Simulation summary

HSE06 with spin–orbit coupling predicts that positive charge carriers (holes) in N-Nb$_2$O$_5$ in C2/m (remark: The holes are so heavy that they may hop rather than move in bands, which the calculation assumes) has a Seebeck coefficient at 300 K (doping 1e+18 per cm³) of 720 μV/K, a Seebeck coefficient at 300 K (doping 1e+19 per cm³) of 522 μV/K, a Seebeck coefficient at 300 K (doping 1e+20 per cm³) of 322 μV/K and a Seebeck coefficient at 300 K (doping 1e+21 per cm³) of 111 μV/K.

r2SCAN with spin–orbit coupling gives holes in AgCu2PSe4 in I-42m (remark: The undoped crystal's own electrons and holes change the coefficient by 10 μV/K or more up to 10¹⁸ per cm³ at 600 K and up to 10¹⁹ at 900 K, and the second set's often at heavier doping and lower temperature too. Those values, of which some even have their sign reversed, hang on the gap, and on giving electrons and holes the same relaxation time. r2SCAN usually makes a gap too narrow. HSE06 gives these bands a gap of 1.22 eV) a Seebeck coefficient at 300 K (doping 1e+18 per cm³) of 473 μV/K, a Seebeck coefficient at 300 K (doping 1e+19 per cm³) of 291 μV/K, a Seebeck coefficient at 300 K (doping 1e+20 per cm³) of 164 μV/K and a Seebeck coefficient at 300 K (doping 1e+21 per cm³) of 84 μV/K.

HSE06 with spin–orbit coupling predicts that electrons in Ge7Si25 in P1 has a Seebeck coefficient at 300 K (doping 1e+18 per cm³) of -495 μV/K, a Seebeck coefficient at 300 K (doping 1e+19 per cm³) of -300 μV/K, a Seebeck coefficient at 300 K (doping 1e+20 per cm³) of -124 μV/K and a Seebeck coefficient at 300 K (doping 1e+21 per cm³) of -35 μV/K.

r2SCAN with spin–orbit coupling predicts that holes in CuGaSeS in I212121 (remark: The undoped crystal's own electrons and holes change the coefficient by 10 μV/K or more up to 10¹⁸ per cm³ at 900 K, and the second set's often at heavier doping and lower temperature too. Those values hang on the gap, and on giving electrons and holes the same relaxation time. r2SCAN usually makes a gap too narrow. HSE06 gives these bands a gap of 1.72 eV) has a Seebeck coefficient at 300 K (doping 1e+18 per cm³) of 512 μV/K, a Seebeck coefficient at 300 K (doping 1e+19 per cm³) of 322 μV/K, a Seebeck coefficient at 300 K (doping 1e+20 per cm³) of 170 μV/K and a Seebeck coefficient at 300 K (doping 1e+21 per cm³) of 74 μV/K.

HSE06 with spin–orbit coupling predicts that positive charge carriers (holes) in monoclinic Sc$_2$Sr$_2$O$_5$ in C2/m has a Seebeck coefficient at 300 K (doping 1e+18 per cm³) of 643 μV/K, a Seebeck coefficient at 300 K (doping 1e+19 per cm³) of 446 μV/K, a Seebeck coefficient at 300 K (doping 1e+20 per cm³) of 256 μV/K and a Seebeck coefficient at 300 K (doping 1e+21 per cm³) of 104 μV/K.

r2SCAN with spin–orbit coupling gives positive charge carriers (holes) in monoclinic TiAl$_2$CaO$_6$ in C2/c (remark: The holes are so heavy that they may hop rather than move in bands, which the calculation assumes) a Seebeck coefficient at 300 K (doping 1e+18 per cm³) of 750 μV/K, a Seebeck coefficient at 300 K (doping 1e+19 per cm³) of 552 μV/K, a Seebeck coefficient at 300 K (doping 1e+20 per cm³) of 354 μV/K and a Seebeck coefficient at 300 K (doping 1e+21 per cm³) of 159 μV/K.

r2SCAN with spin–orbit coupling gives electrons in γ-Ca2SiO4 in Pnma a Seebeck coefficient at 300 K (doping 1e+18 per cm³) of -425 μV/K, a Seebeck coefficient at 300 K (doping 1e+19 per cm³) of -232 μV/K and a Seebeck coefficient at 300 K (doping 1e+20 per cm³) of -78 μV/K.

r2SCAN with spin–orbit coupling predicts that positive charge carriers (holes) in rhombohedral MgAgF$_3$ in R$\bar{3}$c (remark: The holes are so heavy that they may hop rather than move in bands, which the calculation assumes) has a Seebeck coefficient at 300 K (doping 1e+18 per cm³) of 875 μV/K, a Seebeck coefficient at 300 K (doping 1e+19 per cm³) of 677 μV/K, a Seebeck coefficient at 300 K (doping 1e+20 per cm³) of 478 μV/K and a Seebeck coefficient at 300 K (doping 1e+21 per cm³) of 281 μV/K.